Computed values

[PBE+U] In₂Cr₄O₉ (space group Pbam, #55): volume of the unit cell = 372.3 Å³, number of formula units Z = 2
[r2SCAN meta-GGA] Li₂GdDyF₈ (space group I4̄, #82): unit-cell volume (Z = 2) = 290.4 Å³, volume per atom = 12.10 Å³
[r2SCAN+rVV10] C3H6N2O4 (space group P21/c): cell volume V (60 atoms) = 520.8 Å³
[TPSS] NaSrPbNbO6 (space group F-43m): cell volume = 570.2 Å³, number of formula units Z = 4
[r2SCAN meta-GGA] Sc3Co7B2 (space group R-3m): volume of the unit cell (hexagonal axes) = 430.6 Å³, number of atoms in the cell = 36
[r2SCAN+rVV10] ThC8 (space group Pmmm): unit cell volume (18 atoms) = 176.0 Å³
[WC] Mg₂Si (space group Fm3̄m, #225): volume of the unit cell (Z = 4) = 253.6 Å³
[MACE-MPA-0 (machine-learned potential)] In₃P₂As (space group P3m1, #156): unit cell volume (6 atoms) = 165.8 Å³
[MACE-MPA-0 (machine-learned potential)] CdZn₃S₂Se₂ (space group Cmm2, #35): unit cell volume = 374.1 Å³, number of atoms in the cell = 16
[rev-vdW-DF2] CsCl-type HfOs: cell volume V = 34.06 Å³, number of atoms in the cell = 2, volume per atom = 17.03 Å³
[r2SCAN meta-GGA] Ti₆Sn₂H (space group I4/mmm, #139): unit cell volume = 290.2 Å³, number of formula units Z = 2
[MACE-MPA-0 (machine-learned potential)] bridgmanite (MgSiO₃) (space group Pnma, #62): cell volume (Z = 4) = 168.8 Å³, volume per atom = 8.441 Å³